Computed values

C5H5Br2N (Pca21)
functional: GW (G0W0 from r2SCAN)
calculated band gap: 5.17 eV

PbTcO4I (C2/m)
functional: r2SCAN+rVV10
EFG Vzz (I): -23.5 ×10²¹ V/m²
iodine electric field gradient (EFG) asymmetry parameter: 0.73
absolute value of eQV_zz/h at the iodine nucleus: 392 MHz
highest pure quadrupole resonance frequency of iodine: 108 MHz